Calculations on TiMnCo4 (F-43m) with DFT (r2SCAN) (remark: doubtful) yield a conventional cell volume (Z = 4) of 293.7 Å³ and a volume per atom of 12.24 Å³.

With MACE-MPA-0+D3(BJ) (machine-learned potential), we obtain for CdI2-type MgI2 (P-3m1) a cell volume V (Z = 1) of 102.0 Å³ and a volume per atom of 33.98 Å³.

With DFT (r2SCAN), we obtain for BaAg2Hg2S4 (P4/nbm) a cell volume V of 510.5 Å³ and a number of formula units Z of 2.

With vdW-DF-cx, we obtain for rhombohedral As a unit cell volume (hexagonal axes) of 127.1 Å³ and a number of atoms in the cell of 6.

Calculations on CoNiSnS4 (Cm) with DFT-PBEsol yield a conventional cell volume of 248.3 Å³, a number of formula units Z of 2 and a volume per atom of 17.73 Å³.

Calculations on AlW4Mo5 (P4/mmm) with DFT-PBEsol yield a unit cell volume of 154.1 Å³ and a number of formula units Z of 1.

With DFT-PBEsol, we obtain for IrAgCu2 (P4/mmm) a unit cell volume of 53.02 Å³, a number of formula units Z of 1 and a volume per atom of 13.26 Å³.

Calculations on CsSbO2 (C2/c) with DFT (r2SCAN) yield a cell volume V (Z = 4) of 385.1 Å³.

With DFT (r2SCAN), we obtain for Zr4VMn6Si (P-3m1) a cell volume of 199.7 Å³ and a number of atoms in the cell of 12.

With hybrid DFT (HSE06), we obtain for TiCuSi2 (P4/nmm) a volume of the conventional unit cell of 108.5 Å³ and a number of atoms in the cell of 8.

Calculations on HfTiSi (P4/nmm) with hybrid DFT (HSE06) yield a unit cell volume of 106.1 Å³ and a number of atoms in the cell of 6.

With DFT-PBEsol, we obtain for Hf2Zr3S10 (I4/mmm) a unit cell volume of 587.4 Å³, a number of formula units Z of 2 and a volume per atom of 19.58 Å³.